Computed values

When the Zr-Rh-Al compound ZrRh4Al3 (No. 166) is calculated with r²SCAN, the σ_abs/V for a small spherical nanoparticle in water at λ = 400–700 nm is 14 μm²/μm³ and the σ_abs/V for a small spherical nanoparticle in water at λ = 700–1350 nm is 6.3 μm²/μm³.

When C18H10Cl2N2O4 (P21/c) (at 6 GPa) is calculated with BEEF-vdW (remark: without LO-TO splitting), the ω_max(Γ) is 3265 cm^-1.